r²SCAN+rVV10 shifted to the HSE06 gap predicts that Na2BaCeSe4 (P2/m) has a refractive index at 589 nm in a direction 46° from the a axis of 2.69, a refractive index for 589 nm light polarised parallel to the b-axis of 2.89 and a refractive index at 589 nm at 25° to the c axis of 3.40.
r2SCAN predicts that La3Ru2Cu2Ge4 (No. 71) has an average imaginary part of the interband relative permittivity (800–2500 nm) of 25.
r²SCAN with HSE06 band edges gives a Ti-site vacancy in Mg6TiO8 (No. 225) (remark: further charges may be stable) a transition level ε(−3/−4) measured from the VBM of 3.88 eV and a transition level ε(−3/−4) measured down from the CBM of 1.59 eV.
r²SCAN+rVV10 gives VTe2 (No. 12) a shear modulus G of 20.5 GPa, an elastic modulus (E) of 52.0 GPa, a Poisson's ratio of 0.27, a theoretical density of 6.56 g/cc, a bulk modulus of 34.7 GPa and an elastic anisotropy index Aᵁ of 1.5.